First-principles data

| Compound | Space group | Method | Result |
|---|---|---|---|
| lanthanum zinc germanide LaZnGe | P-6m2 | r2SCAN | interband contribution to ε_2 at 0.5 eV 0.06; interband contribution to ε_2 at 0.75 eV 0.81; interband contribution to ε_2 at 1 eV 3.8; interband contribution to ε_2 at 1.25 eV 14; interband contribution to ε_2 at 1.5 eV 32; interband contribution to ε_2 at 2 eV 11 |
| Sr-Ni-Zn compound SrNi₃Zn₆ | R3m | r2SCAN | interband contribution to ε_2 at 3 eV 14; interband contribution to ε_2 at 5 eV 5.6 |
| Fe-Pd compound FePd₈ | I4/mmm | r2SCAN | interband contribution to ε_2 at 3 eV 10; interband contribution to ε_2 at 5 eV 4.9 |
| LaRhPtGa2 | P4/nmm | r2SCAN | interband contribution to ε_2 at 0.5 eV 50; interband contribution to ε_2 at 0.75 eV 47; interband contribution to ε_2 at 1 eV 45; interband contribution to ε_2 at 1.25 eV 34; interband contribution to ε_2 at 1.5 eV 24; interband contribution to ε_2 at 2 eV 16 |
| Co-Ga-Al compound Co₃GaAl₂ | P4/mmm | r2SCAN | interband contribution to ε_2 at 0.5 eV 24; interband contribution to ε_2 at 0.75 eV 22; interband contribution to ε_2 at 1 eV 22; interband contribution to ε_2 at 1.25 eV 22; interband contribution to ε_2 at 1.5 eV 19; interband contribution to ε_2 at 2 eV 20 |
| La-Pt-Ga-Al compound LaPt₄Ga₂Al | R-3m | r2SCAN | interband contribution to ε_2 at 0.5 eV 36; interband contribution to ε_2 at 0.75 eV 74; interband contribution to ε_2 at 1 eV 56; interband contribution to ε_2 at 1.25 eV 32; interband contribution to ε_2 at 1.5 eV 27; interband contribution to ε_2 at 2 eV 17 |
| Sr-Y-Co compound SrY₃Co | Pm-3m | r2SCAN | interband contribution to ε_2 at 3 eV 10; interband contribution to ε_2 at 5 eV 3.6 |
| Sr-Pt-Bi compound SrPtBi₂ | Cmmm | r2SCAN+rVV10 | interband contribution to ε_2 at 0.5 eV 28; interband contribution to ε_2 at 0.75 eV 25; interband contribution to ε_2 at 1 eV 42; interband contribution to ε_2 at 1.25 eV 28; interband contribution to ε_2 at 1.5 eV 18; interband contribution to ε_2 at 2 eV 15 |
| indium tin selenide In₃Sn₃Se₈ | R-3m | r2SCAN+rVV10 | interband contribution to ε_2 at 3 eV 9.1; interband contribution to ε_2 at 5 eV 12 |
| Sr-Rh-Ga compound SrRhGa₆ | P4/mmm | r2SCAN | interband contribution to ε_2 at 3 eV 13; interband contribution to ε_2 at 5 eV 7.1 |
| ordered Ba₀.₅Sr₀.₅Si₂ | C222₁ | r2SCAN | interband contribution to ε_2 at 3 eV 17; interband contribution to ε_2 at 5 eV 9.0 |
| strontium copper silicide Sr₂Cu₂Si | C2/c | r2SCAN | interband contribution to ε_2 at 0.5 eV 42; interband contribution to ε_2 at 0.75 eV 44; interband contribution to ε_2 at 1 eV 39; interband contribution to ε_2 at 1.25 eV 32; interband contribution to ε_2 at 1.5 eV 22; interband contribution to ε_2 at 2 eV 13 |